| crystal | space group | functional | result |
|---|---|---|---|
| In2O(PO4) | P-1 | DFT (r2SCAN) | mean on-site interatomic force constant (IFC) for In 212 N/m; mean on-site interatomic force constant (IFC) for P 980 N/m; mean on-site interatomic force constant (IFC) for O 304 N/m |
| Y2Cr2C3 (yttrium chromium carbide) | C2/m | DFT (r2SCAN) | mean on-site interatomic force constant (IFC) for Y 164 N/m; mean on-site interatomic force constant (IFC) for Cr 316 N/m; mean on-site interatomic force constant (IFC) for C 185 N/m |
| RuPS | P21/c | DFT (r2SCAN) | mean on-site interatomic force constant (IFC) for Ru 353 N/m; mean on-site interatomic force constant (IFC) for P 225 N/m; mean on-site interatomic force constant (IFC) for S 252 N/m |
| weberite-type Dy3TaO7 | C2221 | DFT (r2SCAN) | mean on-site interatomic force constant (IFC) for Dy 223 N/m; mean on-site interatomic force constant (IFC) for Ta 509 N/m; mean on-site interatomic force constant (IFC) for O 204 N/m |
| Sc4SeS2 | R-3m | DFT (r2SCAN) | mean on-site interatomic force constant (IFC) for Sc 107 N/m; mean on-site interatomic force constant (IFC) for Se 127 N/m; mean on-site interatomic force constant (IFC) for S 167 N/m |
| SnO(SO4) | C2/c | DFT (r2SCAN) | mean on-site interatomic force constant (IFC) for Sn 434 N/m; mean on-site interatomic force constant (IFC) for S 1226 N/m; mean on-site interatomic force constant (IFC) for O 350 N/m |
| Zn4Te3Se | P-43m | r2SCAN+rVV10 | mean on-site interatomic force constant (IFC) for Zn 90 N/m; mean on-site interatomic force constant (IFC) for Te 132 N/m; mean on-site interatomic force constant (IFC) for Se 122 N/m |
| Ba5Rh2O9 | P321 | DFT (r2SCAN) | mean on-site interatomic force constant (IFC) for Ba 95 N/m; mean on-site interatomic force constant (IFC) for Rh 492 N/m; mean on-site interatomic force constant (IFC) for O 124 N/m |
| Zn3BeTe4 | I-42m | r2SCAN+rVV10 | mean on-site interatomic force constant (IFC) for Zn 91 N/m; mean on-site interatomic force constant (IFC) for Be 95 N/m; mean on-site interatomic force constant (IFC) for Te 132 N/m |
| pyrochlore Nd2Sn2O7 | - | DFT (r2SCAN) | mean on-site interatomic force constant (IFC) for Nd 202 N/m; mean on-site interatomic force constant (IFC) for Sn 415 N/m; mean on-site interatomic force constant (IFC) for O 196 N/m |
| Pt-Al compound Pt2Al3 | P-3m1 | DFT (r2SCAN) | mean on-site interatomic force constant (IFC) for Pt 172 N/m; mean on-site interatomic force constant (IFC) for Al 131 N/m |
| YTiSbO6 | P312 | DFT (r2SCAN) | mean on-site interatomic force constant (IFC) for Y 172 N/m; mean on-site interatomic force constant (IFC) for Ti 335 N/m; mean on-site interatomic force constant (IFC) for Sb 604 N/m; mean on-site interatomic force constant (IFC) for O 218 N/m |
| ScPtAl | Pnma | DFT (r2SCAN) | mean on-site interatomic force constant (IFC) for Sc 103 N/m; mean on-site interatomic force constant (IFC) for Pt 138 N/m; mean on-site interatomic force constant (IFC) for Al 131 N/m |
| Ca3BiO6 (calcium bismuth oxide) | R-3 | DFT (r2SCAN) | mean on-site interatomic force constant (IFC) for Ca 112 N/m; mean on-site interatomic force constant (IFC) for Bi 295 N/m; mean on-site interatomic force constant (IFC) for O 131 N/m |
| La2YScO6 (lanthanum yttrium scandium oxide) | P21/c | DFT (r2SCAN) | mean on-site interatomic force constant (IFC) for La 182 N/m; mean on-site interatomic force constant (IFC) for Y 266 N/m; mean on-site interatomic force constant (IFC) for Sc 245 N/m; mean on-site interatomic force constant (IFC) for O 143 N/m |
| beta-YF3 | - | DFT (r2SCAN) | mean on-site interatomic force constant (IFC) for Y 247 N/m; mean on-site interatomic force constant (IFC) for F 113 N/m |
| MgCr2V2S8 (magnesium chromium vanadium sulfide) | Imm2 | DFT (r2SCAN) | mean on-site interatomic force constant (IFC) for Mg 129 N/m; mean on-site interatomic force constant (IFC) for Cr 159 N/m; mean on-site interatomic force constant (IFC) for V 156 N/m; mean on-site interatomic force constant (IFC) for S 139 N/m |
| SrTiTeO6 | P-31c | DFT (r2SCAN) | mean on-site interatomic force constant (IFC) for Sr 94 N/m; mean on-site interatomic force constant (IFC) for Ti 359 N/m; mean on-site interatomic force constant (IFC) for Te 746 N/m; mean on-site interatomic force constant (IFC) for O 230 N/m |
| Ca3SnTe4 (calcium tin telluride) | P4/mmm | r2SCAN+rVV10 | mean on-site interatomic force constant (IFC) for Ca 62 N/m; mean on-site interatomic force constant (IFC) for Sn 43 N/m; mean on-site interatomic force constant (IFC) for Te 68 N/m |
| SrCo(SeO4)2 | R-3 | r2SCAN+U | mean on-site interatomic force constant (IFC) for Sr 49 N/m; mean on-site interatomic force constant (IFC) for Co 164 N/m; mean on-site interatomic force constant (IFC) for Se 937 N/m; mean on-site interatomic force constant (IFC) for O 260 N/m |
| La2GeI2 | P-3m1 | r2SCAN+rVV10 | mean on-site interatomic force constant (IFC) for La 98 N/m; mean on-site interatomic force constant (IFC) for Ge 85 N/m; mean on-site interatomic force constant (IFC) for I 45 N/m |
| Na3NpO4 (sodium neptunium oxide) | Fmmm | DFT (r2SCAN) | mean on-site interatomic force constant (IFC) for Na 65 N/m; mean on-site interatomic force constant (IFC) for Np 519 N/m; mean on-site interatomic force constant (IFC) for O 142 N/m |
| La15GdO24 (lanthanum gadolinium oxide) | C2 | DFT (r2SCAN) | mean on-site interatomic force constant (IFC) for La 199 N/m; mean on-site interatomic force constant (IFC) for Gd 207 N/m; mean on-site interatomic force constant (IFC) for O 113 N/m |
| Cs3MnCl5 (cesium manganese chloride) | I4/mcm | r2SCAN+U+rVV10 | mean on-site interatomic force constant (IFC) for Cs 29 N/m; mean on-site interatomic force constant (IFC) for Mn 139 N/m; mean on-site interatomic force constant (IFC) for Cl 49 N/m |